{"compound": "GeTeO4", "space_group": "P2_1/m", "method": "r²SCAN+D4", "total magnetic moment [μB/formula unit]": 0.00}